Computed values

Q: What does PBEsol, with HSE06's band energies give for BaHfN<sub>2</sub> in P4/nmm?
A: The weighted electron mobility μ(m*<sub>DOS</sub>/m<sub>e</sub>)^(3/2) is 74 cm²/(V s) and the electron mobility along the c axis of a tetragonal, trigonal or hexagonal crystal is 0.0 cm²/(V s).